PBEsol, with HSE06's band energies predicts that CsCl-type TlBr in Pm-3m (carriers: electrons) has an electron mobility μ_e along the most favorable axis, from full electron–phonon matrix elements of 51 cm²/(V s), a product of the electron mobility and the 3/2 power of the relative DOS effective mass of 8 cm²/(V s), an electron momentum relaxation time of 9 fs, an absolute value of the Seebeck coefficient S at n = 10¹⁸ cm⁻³ (n-type, same model) of 340 uV/K, a relative contribution of acoustic phonons to the electron resistivity of 0.0 % and a HSE06 electron DOS effective mass of 0.29 m_e.
PBEsol, with HSE06's band energies predicts that rosiaite-type CaSb₂O₆ (carriers: electrons) has an electron mobility μ_e along the most favorable axis, from full electron–phonon matrix elements of 100 cm²/(V s), a basal-plane electron mobility (tetragonal, trigonal or hexagonal crystal) of 100 cm²/(V s), an electron mobility along [001] (tetragonal) or [0001] (trigonal or hexagonal) of 66 cm²/(V s), a product of the electron mobility and the 3/2 power of the relative DOS effective mass of 24 cm²/(V s), an electron momentum relaxation time of 22 fs and an acoustic phonon contribution to electron resistivity (to the nearest 5%) of 0.0 %.
PBEsol, with HSE06's band energies predicts that CaCdGe2O6 in R3 (carriers: electrons) has an electron mobility μ_e along the most favorable axis, from full electron–phonon matrix elements of 230 cm²/(V s), a basal-plane electron mobility (tetragonal, trigonal or hexagonal crystal) of 230 cm²/(V s), an electron mobility along [001] (tetragonal) or [0001] (trigonal or hexagonal) of 160 cm²/(V s), a product of the electron mobility and the 3/2 power of the relative DOS effective mass of 34 cm²/(V s), an electron momentum relaxation time of 36 fs and an absolute value of the Seebeck coefficient S at n = 10¹⁸ cm⁻³ (n-type, same model) of 290 uV/K.
PBEsol, with HSE06's band energies predicts that RbSmSe₂ in R3̄m, rhombohedral (carriers: both) has an electron mobility μ_e along the most favorable axis, from full electron–phonon matrix elements of 40 cm²/(V s), a basal-plane electron mobility (tetragonal, trigonal or hexagonal crystal) of 40 cm²/(V s), an electron mobility along [001] (tetragonal) or [0001] (trigonal or hexagonal) of 31 cm²/(V s), a product of the electron mobility and the 3/2 power of the relative DOS effective mass of 54 cm²/(V s), an electron momentum relaxation time of 11 fs and an absolute value of the Seebeck coefficient S at n = 10¹⁸ cm⁻³ (n-type, same model) of 500 uV/K.
PBEsol, with HSE06's band energies gives PbI₂ in P6₃/mmc, hexagonal (carriers: electrons) an electron mobility μ_e along the most favorable axis, from full electron–phonon matrix elements of 16 cm²/(V s), a basal-plane electron mobility of 14 cm²/(V s), an electron mobility along [001] (tetragonal) or [0001] (trigonal or hexagonal) of 16 cm²/(V s), a product of the electron mobility and the 3/2 power of the relative DOS effective mass of 18 cm²/(V s), an electron momentum relaxation time of 7 fs and an absolute value of the Seebeck coefficient S at n = 10¹⁸ cm⁻³ (n-type, same model) of 490 uV/K.